DFT results

Calculations on VCo2Rh (space group P4/mmm) with r²SCAN yield a shear elastic modulus of 115 GPa, a Young modulus of 291 GPa, a Poisson's ratio of 0.27, a ρ_calc of 9.36 g cm⁻³, a bulk modulus under hydrostatic loading of 206 GPa and a universal anisotropy index (5G_V/GR + KV/KR − 6) of 1.3. Calculations on Ti4NiC2 (space group Cmcm, #63) with r²SCAN yield a shortest Ti–C distance of 2.11 Å and a shortest Ti–Ni distance of 2.38 Å. With HSE06, we obtain for a neutral Pd vacancy (site 2 of 3) in Ba2LaPd4Sn3 (space group P-4m2) (30-atom cell, from the pure elements) (remark: doubtful: it includes the strain energy of another functional's geometry) a ΔEf of 1.64 eV. Calculations on LaSc2Zn6 (space group P6/mmm, #191) with r²SCAN yield an absorptive part of the interband relative permittivity at 0.5 eV of 86, an absorptive part of the interband relative permittivity at 0.75 eV of 46, an absorptive part of the interband relative permittivity at 1 eV of 34, an absorptive part of the interband relative permittivity at 1.25 eV of 27, an absorptive part of the interband relative permittivity at 1.5 eV of 21 and an absorptive part of the interband relative permittivity at 2 eV of 14. Calculations on CrRh3Ga2 (space group Cmmm, #65) with r²SCAN yield a resistivity × MFP, worst axis of 24.2 ×10⁻¹⁶ Ω m². Calculations on Sn3TeSe3 (space group P21/m, #11) with r2SCAN+rVV10 yield an average volume per atom of 29.5 Å³/atom. Calculations on Al2Se5 (space group C2/m, #12) (at p = 3 GPa) with rVV10 yield an electron band mass of 0.21 m_e. With r²SCAN, we obtain for Fe2RhPt (space group P4/mmm) a DOS at the Fermi level of 0.55 per eV per atom. With r²SCAN, we obtain for ordered Zr0.75Ti0.25Mn2 (space group P1, #1) a C11 of 178 GPa, a C12 of 39.3 GPa, a C13 of 30.5 GPa, a C22 of 183 GPa, a C23 of 23.9 GPa and a C33 of 179 GPa. With r2SCAN+U, we obtain for Bi2FeTiO6 (space group P1) a magnetic moment per atom of 0.00 μ_B/atom. Calculations on Fm-3m copper(111)/P63mc Ru7B3(0001) with r2SCAN+rVV10 yield a work of separation of 3.86 J m⁻², a minimum atom–atom distance between film and substrate of 2.46 Å and a contact potential across the interface of 0.297 eV. Calculations on Li3RhO4 (space group C2/m, #12) with r²SCAN yield a n(Rh 4d) per atom summed over filled states of 6.7, an occupied Rh 4d band center relative to the valence band maximum of -3.93 eV, a n(O 2p) per atom summed over filled states of 5.0 and an occupied O 2p band center relative to the valence band maximum of -2.75 eV. With r²SCAN, we obtain for KNa2Pu2O7 (space group Cmcm, #63) a net spin moment with SOC of 4.70 μB per formula unit. Calculations on Zr2MoSi2 (space group P4/mbm) (+5.4% shear strain between [110] and [001]) with vdW-DF-cx yield an electronic density of states near the Fermi level (within about 0.2 eV) of 0.378 states/eV per atom. Calculations on YMg2MnH8 (space group P-3m1, #164) with r2SCAN shifted to the HSE06 gap yield a static refractive index n(0) of 2.35, a high-frequency dielectric constant of 5.54, a n at 589 nm of 2.51, an optical birefringence (λ → ∞) of 0.168, a Δn at 589 nm of 0.210 and a direct optical absorption onset E_onset at 1 μm⁻¹ of 2.83 eV. Calculations on Sb2SSe2 (space group Pnnm) with PBEsol yield an E_f of -0.22 eV/atom. With r2SCAN+rVV10, we obtain for PdRuIr2Te8 (space group P-1) an E_f of -0.34 eV/atom. Calculations on the (10-17) face of rhombohedral BiI3 with r2SCAN+rVV10 yield a surface energy γ of 0.19 J m⁻². Calculations on orthorhombic MnCoSi (space group Pnma) with r²SCAN yield an energy gain ΔE of the spin-spiral (SS) state vs. the lowest collinear state of 0.0 meV per magnetic atom, a spin rotation per unit length along the spiral propagation direction of 0 ° per nm and a deviation from collinearity of the nearest mutually rotated spins in the spin spiral of 0.00 deg. With r2SCAN+U, we obtain for Co3(AsO4)2 (space group P21/c, #14) a C46 of 6.5 GPa. Calculations on Ba2U2O7 (space group Imma, #74) with HSE06 (remark: the magnetic order is undecided) yield a magnetic moment per atom of 0.00 μ_B/atom. With r²SCAN, we obtain for Pt6CuAl (space group P4/mmm, #123) a real dielectric function ε1(633 nm) of -8.3 and an imaginary part of the dielectric constant at a wavelength of 633 nm of 25. Calculations on La4CoAl (space group P21/m) with r²SCAN yield a La 5d contribution to N(EF) in states per eV per La atom of 0.90, a La 4f contribution to N(EF) in states per eV per La atom of 0.098, a Co 3d contribution to N(EF) in states per eV per Co atom of 0.56 and an Al 3p contribution to N(EF) in states per eV per Al atom of 0.62. Calculations on the lanthanum oxyiodide/bismuth telluroiodide vdW heterojunction with r2SCAN+rVV10 yield an interlayer binding energy per unit area of 9.77 meV Å⁻², a van der Waals gap of 3.80 Å and an interface dipole (ID) of -0.0314 eV. With PBEsol, we obtain for TiRhCuPb (space group F-43m, #216) an E_f of -0.16 eV/atom. Calculations on C8H16F4O2Te (space group P-1, #2) with r2SCAN+rVV10 yield a hull distance of 155 meV per atom, an atomisation energy per atom of 4.16 eV/atom, a ρ_calc of 2.13 g cm⁻³ and a formation energy with SOC of -0.586 eV/atom. Calculations on Ni6ZnGa (space group P4/mmm, #123) with r²SCAN yield a magnetic moment per atom of 0.30 μ_B/atom. With r²SCAN, we obtain for Sc3GeTe2 (space group C2/c) a ħω_p (intraband, unscreened) of 3.26 eV, a minimum unscreened ħω_p over polarizations of 2.92 eV, an energy of the lowest-lying plasmon of 0.89 eV, a width of the transparent window on the high-energy side of the plasmon of 0.00 eV, a solar absorptance at zero transmittance of 60 % and a T_lum (film thickness 10 nm) of 36 %. With r2SCAN+SOC, we obtain for electrons in wurtzite GaN a highest power factor normalised by the relaxation time at 300 K of 1.7 ×10¹⁰ W/(m K² s), a highest power factor normalised by the relaxation time at 600 K of 4.8 ×10¹⁰ W/(m K² s) and a highest power factor normalised by the relaxation time at 900 K of 8.6 ×10¹⁰ W/(m K² s). With r2SCAN+rVV10, we obtain for Cs2SrCd2Te4 (space group C2/m, #12) (absolute temperature 300 K) a κL along a of 0.70 W m⁻¹ K⁻¹, a κL along b of 1.2 W m⁻¹ K⁻¹ and a lattice thermal conductivity along the c axis of 0.61 W m⁻¹ K⁻¹. With HSE06, we obtain for the (001) face of Al2SeO6 (space group Pnnm, #58) (terminated by a half layer of SeO2 over 2 O, from the bulk band edges) a surface electron affinity (EA) of 4.58 eV. Calculations on CaGa2SnAs4 (space group I-42m) with r2SCAN+rVV10 yield a magnetic moment per atom of 0.00 μ_B/atom.